GeAsSe (Pnna), sheet, 2 layers | DFT-LDA | cleavage energy 0.26 J/m²
GeSSe (P3m1), freestanding sheet, number of layers: 1 | DFT-LDA | cleavage energy 0.21 J/m²
MoSSe (Pnma), sheet, 4 layers | rVV10 | cleavage energy 0.46 J/m²
Zr3Se2S4 (P-1), sheet, 1 layer | r²SCAN+D3(BJ) | cleavage energy 0.33 J/m²
α-PtO2 (P-3m1), sheet, 1 layer | DFT-LDA | cleavage energy 0.22 J/m²
ZrSnS4 (P2/m), sheet, 3 layers | r²SCAN+rVV10 | cleavage energy 0.28 J/m²
Sb2S3 (R-3m), sheet, 1 layer | MACE-MPA-0+D3(BJ) (machine-learned potential) | cleavage energy 0.32 J/m²
SnPtSe4 (C2/m), freestanding sheet, number of layers: 1 | PBE+D3(BJ) | cleavage energy 0.44 J/m²
Sn2SSe (P2_1/m), freestanding sheet, number of layers: 1 | rev-vdW-DF2 (remark: doubtful) | cleavage energy 0.48 J/m²
Bi2Te2S (R-3m), freestanding sheet, 2 ML | DFT-LDA | cleavage energy 0.27 J/m²
BiSbTe3 (R3m), freestanding sheet, 3 ML | PBE+D3(BJ) | cleavage energy 0.47 J/m²
Pt3S2Se4 (C2/m), freestanding sheet, number of layers: 1 | PBE+D3(BJ) | cleavage energy 0.60 J/m²